DFT results

Calculations on tetragonal Si3Ge [No. 115] with DFT (LDA) yield a unit-cell volume (4 atoms) of 80.24 Å³ and a volume per atom of 20.06 Å³.
With SevenNet-l3i5 (machine-learned potential), we obtain for ZnTe [P63mc] a cell volume of 237.0 Å³, a number of formula units Z of 4 and a volume per atom of 29.62 Å³.